DFT results

Experiment gives FeLiO2 (cubic, Fm-3m) a standard entropy of 75.3 J/(mol K) (298 K). Experiment gives FeLiO2 (phase not stated) a heat capacity of 19.81 cal/(mol K) (298.15 K). harmonic phonons (r2SCAN+U, with PBE+U's Born charges) gives layered FeLiO2 a ratio of the lowest phonon gap's upper edge to its lower (1 if there is no gap) by r2SCAN+U of 1, a zero-point energy by r2SCAN+U of 65.9 meV per atom, a vibrational entropy at 298 K by r2SCAN+U of 66.8 J/(mol K) and a harmonic heat capacity at 298 K by r2SCAN+U of 77.6 J/(mol K).